First-principles data

hexagonal close-packed Li was studied in DFT-PBE, where its unit cell volume equals 39.55 Å³ and its number of atoms in the cell equals 2.

BaSn2Ge2 [I4/mmm] was studied in mBEEF, where its unit cell volume equals 283.7 Å³, its number of formula units Z equals 2 and its volume per atom equals 28.37 Å³.

Cu<sub>3</sub>K<sub>3</sub>P<sub>2</sub> [No. 166] was studied in DFT-PBEsol, where its unit cell volume (hexagonal axes, 24 atoms) equals 539.7 Å³.

Within r2SCAN+U, RbNdF4 [R-3m] is found to have a unit cell volume (hexagonal axes, Z = 3) of 330.8 Å³.

Al<sub>3</sub>W<sub>8</sub>B [No. 89] was studied in DFT-PBEsol, where its unit cell volume equals 172.2 Å³ and its number of atoms in the cell equals 12.

Within DFT-PBEsol, Ga<sub>2</sub>Co<sub>3</sub>Ta [No. 164] is found to have a unit cell volume of 73.98 Å³ and a number of formula units Z of 1.

Ti5Nb [Amm2] was studied in DFT (r2SCAN), where its unit cell volume (12 atoms) equals 209.4 Å³.

Tl<sub>2</sub>SnSe<sub>2</sub>O<sub>8</sub> [No. 166] was studied in WC, where its unit cell volume (hexagonal axes) equals 627.4 Å³ and its number of formula units Z equals 3.

Within EAM (force field), Ni<sub>5</sub>Fe<sub>3</sub> [No. 166] is found to have a unit cell volume (hexagonal axes, 24 atoms) of 256.0 Å³.

Within EAM (force field), Ni<sub>2</sub>Pt<sub>3</sub>Fe<sub>2</sub> [No. 160] is found to have a unit cell volume (hexagonal axes) of 267.6 Å³, a number of atoms in the cell of 21 and a volume per atom of 12.74 Å³.

TaZrHf<sub>2</sub>Se<sub>8</sub> [No. 6] was studied in rev-vdW-DF2, where its unit cell volume (12 atoms) equals 287.7 Å³ and its volume per atom equals 23.98 Å³.

Within DFT-PBEsol, rock-salt AgCl [No. 225] is found to have a unit cell volume of 161.7 Å³ and a number of atoms in the cell of 8.

GaInPtYb [No. 62] was studied in DFT (r2SCAN), where its unit cell volume equals 324.6 Å³ and its number of formula units Z equals 4.

Within DFT-PBEsol, AlMg<sub>2</sub>AgSe<sub>4</sub> [No. 121] is found to have a unit cell volume (Z = 2) of 401.5 Å³.

MoCr<sub>2</sub>Li<sub>3</sub>O<sub>6</sub> [No. 12] was studied in r2SCAN+rVV10, where its unit cell volume (24 atoms) equals 214.3 Å³.

Within DFT (r2SCAN), ZnBa<sub>3</sub>O [No. 221] is found to have a unit cell volume (Z = 1) of 162.6 Å³.

Within DFT (r2SCAN), M'-LuTaO4 [P2/c] is found to have a unit cell volume of 143.5 Å³ and a number of formula units Z of 2.

Within r2SCAN+rVV10, Au<sub>2</sub>Ca [No. 74] is found to have a unit cell volume (Z = 4) of 263.4 Å³.

Within r2SCAN+rVV10, CsNdCdTe3 [Cmcm] is found to have a unit cell volume of 922.8 Å³, a number of formula units Z of 4 and a volume per atom of 38.45 Å³.

Within hybrid DFT (HSE06), Pt<sub>3</sub>RhHf<sub>2</sub> [No. 99] is found to have a unit cell volume of 101.5 Å³ and a number of atoms in the cell of 6.

HfIrIn5 [P4/mmm] was studied in DFT (r2SCAN), where its unit cell volume equals 151.9 Å³ and its number of atoms in the cell equals 7.

ZnHgMg<sub>2</sub>S<sub>4</sub> [No. 8] was studied in DFT (LDA), where its unit cell volume (16 atoms) equals 347.0 Å³ and its volume per atom equals 21.69 Å³.

Within DFT (r2SCAN), Ga<sub>2</sub>Co<sub>3</sub>Mn [No. 10] is found to have a unit cell volume of 70.16 Å³ and a number of formula units Z of 1.

Al<sub>7</sub>P<sub>5</sub>Sb<sub>2</sub> [No. 160] was studied in DFT-PBEsol, where its unit cell volume (hexagonal axes, 42 atoms) equals 955.7 Å³.

BiGdI<sub>6</sub> [No. 148] was studied in r2SCAN+rVV10, where its unit cell volume (hexagonal axes) equals 995.0 Å³, its number of formula units Z equals 3 and its volume per atom equals 41.46 Å³.

AuSrSb [No. 187] was studied in PET-MAD-S 1.6 (machine-learned potential), where its unit cell volume equals 255.1 Å³, its number of atoms in the cell equals 9 and its volume per atom equals 28.35 Å³.

Within DFT-PBE, Ba [Im-3m] (remark: doubtful) is found to have a unit cell volume of 126.9 Å³ and a number of atoms in the cell of 2.

Nb<sub>4</sub>Ba<sub>5</sub>O<sub>15</sub> [No. 164] was studied in DFT (r2SCAN), where its unit cell volume (24 atoms) equals 345.5 Å³ and its volume per atom equals 14.40 Å³.

Within SevenNet-0+D3(BJ) (machine-learned potential), Sr2PbSnO6 [C2/m] is found to have a unit cell volume (Z = 2) of 286.8 Å³.

Si<sub>2</sub>NCl<sub>5</sub> [No. 14] was studied in r2SCAN+rVV10, where its unit cell volume equals 817.3 Å³ and its number of atoms in the cell equals 32.

Within r2SCAN+rVV10, MnNiPdS6 [P312] (remark: not the ground state) is found to have a unit cell volume of 160.2 Å³ and a number of formula units Z of 1.

Na3LuF6 [P21/c] was studied in DFT (r2SCAN), where its unit cell volume equals 484.8 Å³ and its number of formula units Z equals 4.